Ca2Si3 (space group P3m1) by DFT-r2SCAN -> net magnetic moment per f.u. 0.00 Bohr magnetons
SnInPt4Ir2 (space group P4/mmm) by DFT-PBEsol -> net magnetic moment per f.u. 0.00 Bohr magnetons
VOF2·H2O (space group Imm2) by r²SCAN+rVV10 -> net magnetic moment per f.u. 0.00 Bohr magnetons
Gd2Ge2O7 (space group P1) by DFT-r2SCAN (remark: the magnetic order is undecided) -> net magnetic moment per f.u. 0.00 Bohr magnetons
MgSi4C4O (space group R3m) by r²SCAN+rVV10 -> net magnetic moment per f.u. 0.00 Bohr magnetons
Pd2NpSi2 (space group I4/mmm) by DFT-r2SCAN -> net magnetic moment per f.u. 0.00 Bohr magnetons
TaLu2C2Sb (space group P6_3/mmc) by DFT-r2SCAN -> net magnetic moment per f.u. 0.00 Bohr magnetons
Al4InN5 (space group Pna2_1) by DFT-HSE06 -> net magnetic moment per f.u. 0.00 Bohr magnetons
RuNaO3 (space group P2_1/m) by optPBE-vdW (remark: another spin order may be lower) -> net magnetic moment per f.u. 1.00 Bohr magnetons
AlFeTi (space group Cmcm) by DFT-PBEsol -> net magnetic moment per f.u. 0.86 Bohr magnetons
TiNb3 (space group P4/mmm) by DFT-r2SCAN -> net magnetic moment per f.u. 0.00 Bohr magnetons
Hf3Fe2Ir (space group P4/mmm) by DFT-r2SCAN -> net magnetic moment per f.u. 1.06 Bohr magnetons